Compound	Symmetry	Functional	Result
triclinic C$_{12}$H$_{12}$Br$_2$HgN$_2$	#2	r²SCAN+rVV10	shortest H–C distance 1.08 Å; shortest N–C distance 1.33 Å; C–C nearest-neighbor distance 1.39 Å; shortest N–Hg distance 2.36 Å; shortest Hg–Br distance 2.60 Å
tetragonal Sc$_5$In$_2$Bi	#140	r2SCAN	shortest Sc–In distance 2.91 Å; shortest Sc–Bi distance 3.04 Å
Rb5InI6	C2/m	r²SCAN+rVV10	shortest In–I distance 3.54 Å; shortest Rb–I distance 3.62 Å
NiIr3B3	R-3	r2SCAN	shortest Ir–B distance 2.11 Å; shortest Ni–B distance 2.14 Å
SrIrSn2	P21/m	r2SCAN	shortest Ir–Sn distance 2.58 Å; shortest Sr–Sn distance 3.51 Å
monoclinic BaYAuSe$_3$	#12	r²SCAN+rVV10	shortest Au–Se distance 2.59 Å; shortest Y–Se distance 2.85 Å; shortest Ba–Se distance 3.16 Å
K3ZnH5	I4/mcm	r2SCAN	shortest Zn–H distance 1.64 Å; shortest K–H distance 2.74 Å
trigonal In$_2$Al$_4$O$_9$	#165	r2SCAN	shortest Al–O distance 1.88 Å; shortest In–O distance 2.08 Å
Ba2PmPaAs4	P2/m	r²SCAN+rVV10	shortest Pa–As distance 2.85 Å; shortest Pm–As distance 3.00 Å; shortest Ba–As distance 3.26 Å
LaY2Ni4Zn2	C2/m	r2SCAN	shortest Ni–Zn distance 2.44 Å; Ni–Ni nearest-neighbor distance 2.50 Å; shortest La–Ni distance 2.73 Å; shortest Y–Ni distance 2.78 Å
monoclinic Zn$_4$Al$_3$	#12	r2SCAN	shortest Zn–Al distance 2.58 Å; Zn–Zn nearest-neighbor distance 2.61 Å
monoclinic MnCo$_4$Sn$_6$	#8	r2SCAN	shortest Co–Sn distance 2.47 Å; shortest Mn–Co distance 2.79 Å
Mg2Ag5Au5	C2/m	r2SCAN	shortest Mg–Au distance 2.81 Å; shortest Mg–Ag distance 2.83 Å; Ag–Ag nearest-neighbor distance 2.87 Å; shortest Ag–Au distance 2.87 Å
K6HgSe4	P63mc	r²SCAN+rVV10	shortest Hg–Se distance 2.71 Å; shortest K–Se distance 3.18 Å
monoclinic Sr$_2$CuGe	#11	r2SCAN	shortest Cu–Ge distance 2.49 Å; shortest Sr–Cu distance 3.05 Å
tetragonal Pt$_9$Zn$_2$Sb	#123	r2SCAN	shortest Pt–Zn distance 2.73 Å; Pt–Pt nearest-neighbor distance 2.75 Å; shortest Pt–Sb distance 2.78 Å
orthorhombic MgScVS$_4$	#74	r2SCAN	shortest Mg–S distance 2.43 Å; shortest V–S distance 2.45 Å; shortest Sc–S distance 2.57 Å
cubic Ni$_8$RuS$_8$	#225	r2SCAN	shortest Ni–S distance 2.13 Å; shortest Ru–S distance 2.39 Å
trigonal Cs$_3$KCd$_2$Cl$_8$	#164	r²SCAN+rVV10	shortest Cd–Cl distance 2.39 Å; shortest K–Cl distance 2.93 Å; shortest Cs–Cl distance 3.27 Å
CsCaMnBr5	C2/c	r²SCAN+U+rVV10	shortest Mn–Br distance 2.51 Å; shortest Ca–Br distance 2.76 Å; shortest Cs–Br distance 3.49 Å
monoclinic La$_4$CNCl$_2$	#10	r2SCAN	shortest La–N distance 2.58 Å; shortest La–C distance 2.61 Å; shortest La–Cl distance 3.13 Å
Y4Pt3Si	Pmm2	r2SCAN	shortest Pt–Si distance 2.66 Å; Pt–Pt nearest-neighbor distance 2.82 Å; shortest Y–Pt distance 2.91 Å
orthorhombic Mg$_3$ZrRh$_3$	#65	r2SCAN	shortest Zr–Rh distance 2.64 Å; shortest Mg–Rh distance 2.69 Å
Sc2MgPt4Ga	R-3m	r2SCAN	shortest Pt–Ga distance 2.73 Å; shortest Sc–Pt distance 2.74 Å; shortest Mg–Pt distance 2.78 Å
monoclinic LiVO$_3$	-	r2SCAN	shortest V–O distance 1.63 Å; shortest Li–O distance 1.98 Å
MnCoAl5	P4/mmm	r2SCAN	shortest Co–Al distance 2.40 Å; Al–Al nearest-neighbor distance 2.62 Å; shortest Mn–Al distance 2.75 Å
monoclinic ScZr$_3$C$_4$	#13	r2SCAN	shortest Zr–C distance 2.33 Å; shortest Sc–C distance 2.36 Å
rhombohedral Pd$_4$In$_3$Ga	#146	r2SCAN	shortest Pd–Ga distance 2.54 Å; shortest Pd–In distance 2.72 Å
tetragonal HfSiS	#129	r2SCAN	Si–Si nearest-neighbor distance 2.49 Å; shortest Hf–S distance 2.65 Å
hexagonal LiAuSn	#194	r2SCAN	shortest Au–Sn distance 2.72 Å; Li–Li nearest-neighbor distance 3.01 Å
cubic Rh$_7$In	#225	r2SCAN	shortest Rh–In distance 2.73 Å; Rh–Rh nearest-neighbor distance 2.73 Å
orthorhombic Ca$_2$Au$_3$Sn$_5$	#36	r2SCAN	shortest Au–Sn distance 2.75 Å; shortest Ca–Au distance 3.07 Å; shortest Ca–Sn distance 3.26 Å